With r²SCAN, we obtain for La2NiPd3Sn4 (space group P-4m2) an absorption cross section per particle volume (C$_{abs}$/V) for a small sphere immersed in water, 400 to 700 nm of 23 μm²/μm³ and an absorption cross section per particle volume (C$_{abs}$/V) for a small sphere immersed in water, 700 to 1350 nm of 7.5 μm²/μm³. Calculations on SnBa$_2$P$_2$ (space group P2$_1$/c) with r²SCAN+rVV10 shifted to the HSE06 gap yield a calculated energy difference ΔE (absorption onset minus band gap) of 0.11 eV, a lowest photon energy with direct absorption coefficient α$_{dir}$ ≥ 10 μm⁻¹ of 1.40 eV, a direct optical absorption coefficient α at λ = 589 nm of 24 per μm and a theoretical maximum power conversion efficiency of a 0.5 μm thick solar cell from direct absorption of 23.3 %. In experiments on Th3Si2 (P4/mbm), the density is 9.8 g/cm³ (D5a, calculated from lattice constants, X-ray). With r²SCAN, we obtain for Th3Si2 (space group P4/mbm) a shear elastic modulus of 52.1 GPa, a Young's modulus of 132 GPa, a Poisson's ratio (μ) of 0.26, a mass per unit volume of 9.71 g cm⁻³, a B of 92.4 GPa and a Ranganathan–Ostoja-Starzewski anisotropy index of 0.43. In the lab, Be3Al2Si6O18 (P6/mcc) shows a bulk modulus of 181 GPa (beryl, 298 K, adiabatic, isotropic average). Calculations on beryl (Be$_3$Al$_2$Si$_6$O$_{18}$) with r²SCANh yield a B$_0$ of 190 GPa. Calculations on Mn$_2$La$_3$N$_5$(010) (space group Immm) (t$_{film}$ = 7.5 Å) with HSE (remark: not the ground state) yield a calculated E$_{gap}$ of 0.00 eV. Calculations on hexagonal FeInO$_3$ (at 12 gigapascals) with HSE (remark: not the ground state) yield a lowest optical phonon frequency at Γ (imaginary shown as negative) of 82.11 1/cm. With r²SCAN+U+rVV10, we obtain for AlMoF6 (space group R32) a largest local moment of 1.74 μB, a magnetization of 0.00 T and a min(E$_{non}$-FM) − E$_{FM}$ of -3 meV per magnetic atom. Calculations on Zn$_8$Ag (space group C2/m) with r²SCAN yield a C$_{46}$ of -8.1 GPa. With r²SCAN+SOC, we obtain for ZnRh$_9$Co$_2$ (space group P4/mmm) a cobalt orbital moment m$_{orb}$ for S ∥ c of 0.077 μB and an orbital moment μ$_L$ of Co for spins parallel to the a axis of 0.079 μB. Calculations on Fe$_2$GeSi (space group P4/mmm) with r²SCAN yield an unscreened plasma energy of the conduction electrons of 3.80 eV, a minimum unscreened plasma energy over polarizations of 3.65 eV, an energy of the lowest-lying plasmon of 23.13 eV, a fraction of incident sunlight absorbed by an opaque specimen of 48 %, a visible transmittance T$_{vis}$ at a film thickness of 10 nm of 22 % and an energy width ΔE of the hyperbolic window of 0.00 eV. Calculations on a random substitutional alloy of Ta$_{0.5}$V$_{0.5}$B (space group Cmcm) with r²SCAN yield a formation energy from the elements of -0.85 eV/atom. Calculations on C$_9$H$_6$O$_4$Zn (space group P2$_1$/c) with r²SCAN+rVV10 shifted to the HSE06 gap yield an index of refraction at 28° to the a-axis for a wavelength of 589 nm of 1.75, a refractive index n$_b$ at 589 nm of 1.79 and an index of refraction at 589 nm for light polarized 31° from the c-axis of 2.00. Calculations on CuRh$_9$Ta$_2$ (space group P4/mmm) with r²SCAN yield a V$_{zz}$ at the Ta nucleus of -2.24 ×10²¹ V/m², a Ta-site field-gradient asymmetry parameter of 0.00, an absolute value of the nuclear quadrupole coupling constant of tantalum of 172 MHz, a position of the highest-frequency peak in the tantalum NQR spectrum of 36.8 MHz, a V$_{zz}$ at the Cu nucleus of 0.64 ×10²¹ V/m² and a Cu-site field-gradient asymmetry parameter of 0.00. Calculations on InCo$_2$Mn (space group Fm$\bar{3}$m) (at the lattice parameters of MnCo$_2$Al) with r²SCAN yield a near-Fermi-level density of states (DOS, window half-width ≈ 0.2 eV) of 0.687 states/eV per atom, a ⟨v$_F$⟩ of 2.725 10⁵ m/s, a spin polarization near the Fermi level of 4.16 %, an arithmetic mean of the Voigt and Reuss shear moduli of 121.5 GPa, a Hill-averaged Young's modulus of 322.0 GPa and a single-crystal elastic constant C11 of 392.3 GPa. Calculations on LaSeO (space group Cmce) with MACE-MPA-0 (machine-learned potential) yield a formation energy from the elements of -2.72 eV/atom. Measurements on PtS2 (P-3m1) find a density of 7.85 g/cm³ (hexagonal, 298 K) and a cohesive energy of 4.25 eV per atom (heats of formation). Calculations on 1T-platinum(IV) sulfide with r²SCAN+rVV10 yield a mass per unit volume of 7.68 g cm⁻³, a decomposition energy (negative if stable) of -98 meV/atom and a cohesive energy E$_c$ of 4.54 eV/atom. Calculations on cesium hexachlororhenate (Cs$_2$ReCl$_6$) (space group Fm$\bar{3}$m) with r²SCAN+rVV10 yield a band gap pressure coefficient of -84.6 meV/GPa, a calculated band gap volume deformation potential of 1.36 eV, a calculated hydrostatic deformation potential of the lowest direct gap (dE/d ln V) of 1.03 eV, a d(log moment)/d(log volume) of 0.05 and a B of 16.0 GPa. Calculations on a (110)-oriented surface of cesium lithium chromate (CsLiCrO$_4$) (space group F$\bar{4}$3m) (without spin polarization) with r²SCAN yield a surface ionisation energy of 6.66 eV. Calculations on Bi$_2$HoO$_4$Cl (space group P4/mmm) with r²SCAN shifted to the HSE06 gap yield a refractive index n (λ → ∞) of 2.22, an electronic dielectric constant of 4.91, a n(589 nm) of 2.30, a double refraction at long wavelengths of 0.080, a birefringence at 589 nm of 0.073 and a lowest photon energy with direct absorption coefficient α$_{dir}$ ≥ 1 μm⁻¹ of 2.92 eV. Calculations on Ba6Zn5Ga (space group Cmmm) with r²SCAN yield a density of states at the Fermi level of 0.65 per eV per atom. Calculations on Ga$_2$PtMg (space group Cmcm) with r²SCAN yield a shortest Pt–Ga bond length of 2.59 Å and a shortest Mg–Pt bond length of 2.65 Å. With r²SCAN, we obtain for CaZnGe (space group P-6m2) a lightness in the CIE L*a*b* color space of 78, a CIELAB a* (+ red, − green) of -5, a CIELAB b* (+ yellow, − blue) of 7 and a CIELAB chroma C* of 9. With r²SCAN+U+rVV10, we obtain for titanium(III) oxychloride (TiOCl) (space group Pmmn) (T/K = 600) a median phonon group velocity (heat-carrying modes, minimum-κ direction) of 1.9 km/s and a median relaxation time τ of the heat carriers in the most thermally resistive direction of 24 ps. With r²SCAN, we obtain for CrVNb$_2$As$_4$ (space group P2/m) a formation energy from the elements of -0.60 eV/atom.